First-principles data

1. intermetallic SrGa$_{5}$ (space group P6/mmm): r²SCAN+rVV10 density 5.84 g/cm³, energy above competing phases 176 meV/atom, cohesive energy 3.08 eV/atom, states at Fermi level 0.31 per eV per atom
2. intermetallic Ti$_{8}$CrBi$_{2}$ (space group Immm): r2SCAN states at Fermi level with spin-orbit coupling 0.66 per eV per atom
3. FrGaGe (francium gallium germanide) (space group P-6m2): r2SCAN mean Bader charge (Fr) 0.69 e, mean Bader charge (Ga) 0.07 e, mean Bader charge (Ge) -0.76 e
4. CaRe$_{3}$(OH)$_{3}$S$_{4}$·3H$_{2}$O (space group P-3): r²SCAN+rVV10 bulk modulus 43 GPa
5. intermetallic Ni$_{8}$Al (space group I4/mmm): r2SCAN mean Bader basin volume (Ni) 11.4 Å³, mean Bader basin volume (Al) 4.7 Å³
6. intermetallic Mg$_{3}$La$_{3}$PdIn$_{2}$, slab model of the (10-10) surface, about 13 Å thick (on the ordered crystal's own axes), with Sn for the outermost In: PBEsol mean distance to the nearest neighbour 2.971 Å, height between the outermost atoms 11.68 Å, distance from a replaced site to the nearest atom of the rest of the film 2.977 Å
7. LiPd(10-10) (P-6m2) grown on PaAs$_{2}$(001) (P4/nmm): r²SCAN+rVV10 work of separation 2.52 J/m², shortest distance across 2.48 Å, contact potential -0.206 eV
8. tetragonal yttrium niobate (space group I4$_{1}$/a), point defect $\mathrm{V_{Y}}$: r²SCAN with HSE06 band edges (remark: further charges may be stable) unpaired electrons (charge +2) 1, unpaired electrons (charge +1) 0.00, unpaired electrons (charge -1) 0.00, unpaired electrons (charge -2) 1, unpaired electrons (charge -3) 0.00
9. Ga$_{4}$TeS$_{3}$ (space group P3m1), -0.75% biaxial strain in the (0001) plane: LDA (remark: doubtful: the gap is so narrow that the bands may be crossed or inverted) calculated band gap 0.04 eV
10. LiCeAc$_{2}$S$_{5}$ (lithium cerium actinium sulfide) (space group Cmc2$_{1}$): r2SCAN largest spin moment within a sphere 0.98 μB
11. Mo(110) (Im-3m) grown on Gd$_{2}$O$_{3}$(110) (Ia-3): r²SCAN+rVV10 shortest distance across 2.01 Å, interface dipole 2.81 eV
12. CaAg$_{6}$F$_{12}$ (calcium silver fluoride) (space group P1): r2SCAN mean Bader basin volume (Ag) 17.4 Å³, mean Bader basin volume (Ca) 11.6 Å³, mean Bader basin volume (F) 14.3 Å³
13. beta-Ga2O3 (space group C2/m), vacancy of Ga next to a vacancy of O: HSE06 (remark: v_Ga–v_O can rearrange into a lower defect) net spin moment (charge 0) 1 μB, net spin moment (charge -1) 0 μB
14. Cmcm Pd3S(001) on Pmc21 AlGaN2(100) [wurtzite (11-20)]: r²SCAN+rVV10 with HSE06 band edges (remark: this method failed a lab check: a barrier's change between two metals on one substrate) electron barrier 2.34 eV, hole barrier 2.04 eV
15. NbPt3 (space group Pmmn): r2SCAN formation energy -0.72 eV/atom
16. CoMn$_{3}$O$_{8}$ (cobalt manganese oxide) (space group R-3m): r²SCAN+U+rVV10 formation energy -1.53 eV/atom